| compound | space group | theory | result | experiment |
|---|---|---|---|---|
| orthorhombic Cs1 O6 Ta1 W1 | Ima2 | r2SCAN | shear modulus 71 GPa; Young's modulus 175 GPa | - |
| FeU2Se5 | C2/c | r2SCAN | shear modulus 32.8 GPa; Young's modulus 85.6 GPa; Poisson ratio 0.30; density 8.18 g/cm³; hydrostatic bulk modulus 71.5 GPa; universal anisotropy index 0.42 | - |
| YAl3N4 | Pmn21 | r2SCAN | shear modulus 80.3 GPa; Young's modulus 209 GPa | - |
| tetragonal C1 Co1 Y1 | P4_2/mmc | r²SCAN+rVV10 | shear modulus 69 GPa; Young's modulus 178 GPa | - |
| rhombohedral Br6 Na2 Re1 | R-3 | r²SCAN+rVV10 | shear modulus 8.7 GPa; Young's modulus 22.0 GPa; Poisson ratio 0.26; density 4.63 g/cm³; hydrostatic bulk modulus 14.4 GPa; universal anisotropy index 0.68 | - |
| Al | - | r2SCAN | shear modulus 42 GPa; Young's modulus 110 GPa | shear modulus 26.2 GPa (high purity, annealed), Young's modulus 71 GPa (in tension) |
| cubic Ga1 Ni7 | Fm-3m | r2SCAN | shear modulus 92 GPa | - |
| orthorhombic Ba1 Ir1 Sr2 | Cmcm | r²SCAN+rVV10 | shear modulus 11.2 GPa; Young's modulus 28.3 GPa; Poisson ratio 0.27; density 5.54 g/cm³; hydrostatic bulk modulus 18.6 GPa; universal anisotropy index 0.65 | - |
| rhombohedral La1 Mg3 P3 | R-3 | r2SCAN | shear modulus 40.4 GPa; Young's modulus 99.8 GPa; Poisson ratio 0.23; density 3.02 g/cm³; hydrostatic bulk modulus 62.3 GPa; universal anisotropy index 0.18 | - |
| cubic In1 La1 Pt4 | F-43m | r2SCAN | shear modulus 49.8 GPa; Young's modulus 136 GPa; Poisson ratio 0.36; density 15.1 g/cm³; hydrostatic bulk modulus 162 GPa; universal anisotropy index 0.16 | - |
| monoclinic Co1 Ni1 Te4 | C2/m | r²SCAN+rVV10 | shear modulus 22.8 GPa; Young's modulus 59.4 GPa; Poisson ratio 0.31; density 7.67 g/cm³; hydrostatic bulk modulus 41.7 GPa; universal anisotropy index 2.5 | - |
| monoclinic Al1 Cs1 Se2 | C2/c | r²SCAN+rVV10 | shear modulus 8 GPa; Young's modulus 21 GPa | - |
| rhombohedral ordered GeTe0.75S0.25 | R-3m | r²SCAN+rVV10 | shear modulus 19 GPa; Young's modulus 47 GPa | - |
| orthorhombic N4 Zn1 Zr6 | Cmcm | r2SCAN | shear modulus 109 GPa; Young's modulus 275 GPa | - |
| hexagonal Hf1 Ni2 P2 Y1 | P6_3/mmc | r2SCAN | shear modulus 91.9 GPa; Young's modulus 232 GPa; Poisson ratio 0.26; density 7.93 g/cm³; hydrostatic bulk modulus 157 GPa; universal anisotropy index 0.10 | - |
| trigonal Ba1 P2 Pd2 Sr1 | P-3m1 | r2SCAN | shear modulus 34.1 GPa; Young's modulus 89.1 GPa; Poisson ratio 0.31; density 5.96 g/cm³; hydrostatic bulk modulus 74.7 GPa; universal anisotropy index 0.28 | - |
| AgAu5Zn6 | Immm | r2SCAN | shear modulus 22.5 GPa; Young's modulus 63.7 GPa; Poisson ratio 0.42; density 13.2 g/cm³; hydrostatic bulk modulus 128 GPa; universal anisotropy index 11 | - |
| monoclinic Cd24 O32 W1 Zn7 | Cm | r2SCAN | shear modulus 18 GPa; Young's modulus 52 GPa | - |
| trigonal O14 Tl3 V5 | P31m | r2SCAN | shear modulus 21.5 GPa; Young's modulus 55.5 GPa; Poisson ratio 0.29; density 5.36 g/cm³; hydrostatic bulk modulus 26.1 GPa; universal anisotropy index 3.2 | - |
| monoclinic Al2 Au8 Y1 | C2/m | r2SCAN | shear modulus 20.3 GPa; Young's modulus 57.6 GPa; Poisson ratio 0.42; density 14.3 g/cm³; hydrostatic bulk modulus 115 GPa | - |
| orthorhombic Cl5 Cs2 O1 Rh1 | Cmcm | r²SCAN+rVV10 | shear modulus 9.2 GPa; Young's modulus 23.9 GPa; Poisson ratio 0.29; density 3.80 g/cm³; hydrostatic bulk modulus 18.8 GPa; universal anisotropy index 0.54 | - |
| LaFeAl4 | Pmma | r2SCAN | shear modulus 58 GPa; Young's modulus 141 GPa | - |
| orthorhombic Sc2 Se3 | Fddd | r2SCAN | shear modulus 35 GPa; Young's modulus 87 GPa | - |
| orthorhombic Mg1 O5 Sn1 Sr2 | Cmc2_1 | r2SCAN | shear modulus 49.1 GPa; Young's modulus 119 GPa; Poisson ratio 0.21; density 5.33 g/cm³; hydrostatic bulk modulus 59.8 GPa; universal anisotropy index 2.0 | - |
| orthorhombic Ba1 O15 V10 | Cmce | r²SCAN+U | shear modulus 91.2 GPa; Young's modulus 233 GPa; Poisson ratio 0.28; density 5.24 g/cm³; hydrostatic bulk modulus 174 GPa; universal anisotropy index 0.10 | - |
| monoclinic Au1 Ge2 Te2 | C2/c | r²SCAN+rVV10 | shear modulus 19.2 GPa; Young's modulus 51.1 GPa; Poisson ratio 0.33; density 7.73 g/cm³; hydrostatic bulk modulus 48.1 GPa; universal anisotropy index 0.58 | - |
| tetragonal Al1 Ba2 In4 Zn3 | P-4m2 | r2SCAN | shear modulus 23.3 GPa; Young's modulus 60.2 GPa; Poisson ratio 0.29; density 6.19 g/cm³; hydrostatic bulk modulus 47.8 GPa | - |
| cubic Fe4 Ga1 Li1 O8 | F-43m | r²SCAN+U | shear modulus 77 GPa; Young's modulus 200 GPa | - |
| CuCrP2S6 | C2/c | r²SCAN+rVV10 | shear modulus 21 GPa; Young's modulus 54 GPa | - |
| BaPtSi2 | Pmmn | r2SCAN | shear modulus 30.8 GPa; Young's modulus 81.2 GPa; Poisson ratio 0.32; density 7.15 g/cm³; hydrostatic bulk modulus 71.7 GPa; universal anisotropy index 2.8 | - |
| orthorhombic Ni1 Ru1 Y2 Zn1 | Imm2 | r2SCAN | shear modulus 35.1 GPa; Young's modulus 94.5 GPa; Poisson ratio 0.34; density 7.01 g/cm³; hydrostatic bulk modulus 101 GPa; universal anisotropy index 0.62 | - |
| rhombohedral Hg1 S2 Ta1 | R-3m | r²SCAN+rVV10 | shear modulus 20.9 GPa; Young's modulus 52.9 GPa; Poisson ratio 0.27; density 8.64 g/cm³; hydrostatic bulk modulus 33.4 GPa; universal anisotropy index 8.1 | - |